## double perovskite LiNd2OsO6
DFT-r2SCAN results
remark: 4f moments left out
maximum on-site magnetic moment: 1.34 μ_B
saturation magnetisation μ_0M_s: 0.00 T
energy gain of the FM state over the most stable alternative spin configuration: -20 meV per magnetic atom

## cubic W4Re3Ir in #229
r2SCANh results
maximum on-site magnetic moment: 0.81 μ_B
saturation magnetisation μ_0M_s: 0.21 T

## orthorhombic Mn2Ir3Al in #65
DFT-r2SCAN results
maximum on-site magnetic moment: 3.74 μ_B
saturation magnetisation μ_0M_s: 0.00 T
magnitude of the spin polarisation P at the Fermi energy: 0.00 %
energy gain of the FM state over the most stable alternative spin configuration: -60 meV per magnetic atom

## trigonal MnNb3S6 in #156
r2SCAN+rVV10 results
maximum on-site magnetic moment: 4.05 μ_B
saturation magnetisation μ_0M_s: 0.05 T
magnitude of the spin polarisation P at the Fermi energy: 56 %
energy gain of the FM state over the most stable alternative spin configuration: -29 meV per magnetic atom